Calculated properties

With r2SCAN meta-GGA, we obtain for Rb₂K₂CdBi₂ in R3̄m, no. 166 a cell volume V (hexagonal axes, Z = 3) of 1037 Å³.
With r2SCAN meta-GGA, we obtain for CsTi₂₄Ta₆Ga₉C₁₈O₆ in P6̄2m, no. 189 a cell volume V (Z = 1) of 853.8 Å³.